{"compound": "K₂Cu₂USe₄ (potassium copper uranium selenide)", "space_group": "C2/m, monoclinic", "method": "r2SCAN+rVV10", "maximum integrated spin magnetization within an atomic sphere [μ_B]": 2.04}
{"compound": "Ag7BiF12", "space_group": "R-3", "method": "DFT-r2SCAN", "net magnetization [μ_B/atom]": 0.10}
{"compound": "FeNiRh intermetallic", "space_group": "I4mm, tetragonal", "method": "DFT-r2SCAN", "reflectance (λ = 450 nm) [%]": 62, "reflectance (λ = 550 nm) [%]": 60, "reflectance (λ = 633 nm) [%]": 63, "reflectance (λ = 650 nm) [%]": 64}
{"compound": "NaTlO₂ (sodium thallium oxide)", "space_group": "R3̄m, rhombohedral", "system": "at 300 K", "method": "DFT-r2SCAN", "frequency at 50% cumulative lattice thermal conductivity [cm⁻¹]": 60, "frequency at 90% cumulative lattice thermal conductivity [cm⁻¹]": 182}
{"compound": "MnFe₄B₂P", "space_group": "I4/mcm, tetragonal", "method": "DFT-r2SCAN", "EFG Vzz (B) [×10²¹ V/m²]": -0.18, "EFG asymmetry parameter η at the B site": 0.59, "magnitude of e²qQ/h at the B site [MHz]": 0.172, "highest B NQR frequency [MHz]": 0.091, "EFG Vzz (P) [×10²¹ V/m²]": 1.62, "EFG asymmetry parameter η at the P site": 0.00}
{"compound": "Sr3EuIrO6", "space_group": "R-3c", "method": "DFT-r2SCAN", "separation of the two highest valence bands in the VBM spin channel [eV]": 0.00}
{"compound": "Ba₃Mg₂Sb₄ (barium magnesium antimonide)", "space_group": "C2/m, monoclinic", "method": "r2SCAN+rVV10", "intraband plasma frequency [eV]": 0.80, "root mean square (RMS) electron velocity on the Fermi surface [×10⁵ m/s]": 2.93, "ρ0 × λ [×10⁻¹⁶ Ω m²]": 247, "plasma frequency along the direction where it is lowest [eV]": 0.23, "Drude plasma energy (maximum over directions) [eV]": 1.08, "ρλ product along the best axis [×10⁻¹⁶ Ω m²]": 144}
{"compound": "CaPd(CO₃)₂", "space_group": "R3̄, rhombohedral", "system": "at 600 K", "method": "DFT-r2SCAN", "lattice thermal conductivity along the a axis [W/mK]": 2.8, "κph ∥ b [W/mK]": 2.8, "lattice thermal conductivity along [001] [W/mK]": 2.4}